Computed values

Calculations on tetragonal ZrMnPt2 (I-4m2, #119) with DFT-r2SCAN yield a saturation magnetisation μ_0M_s of 0.68 T and a P(EF) of -34 %. With DFT-r2SCAN, we obtain for hexagonal Mn6Ge2P (P-62m, #189) a saturation magnetisation μ_0M_s of 1.72 T and a P(EF) of -16 %. With DFT-r2SCAN, we obtain for orthorhombic YScNi10 (Pmmm, #47) a saturation magnetisation μ_0M_s of 0.29 T and a P(EF) of -51 %. Calculations on KLiNpBr5 (C2/c) with r2SCAN+U yield a saturation magnetisation μ_0M_s of 0.16 T.